compound; space group; functional; result
Rb3CuF6; I4/m, No. 87; r2SCAN; largest magnetic moment from the spin density integrated over an atomic sphere 1.22 Bohr magnetons
C5H9Cl4FeN2; P2_1, No. 4; r2SCAN+rVV10; "largest magnetic moment from the spin density integrated over an atomic sphere 3.78 Bohr magnetons; average spin splitting within 1 eV below the valence band maximum 0.004 eV; average spin splitting within 1 eV above the conduction band minimum 0.00 eV; energy change from the most favourable altermagnetic order to the most favourable competing order 0.0 meV per magnetic atom"
BaTcO4; I4_1/a, No. 88; r2SCAN; largest magnetic moment from the spin density integrated over an atomic sphere 0.41 Bohr magnetons
Y6CoTe2; Amm2, No. 38; r2SCAN+rVV10; largest magnetic moment from the spin density integrated over an atomic sphere 1.27 Bohr magnetons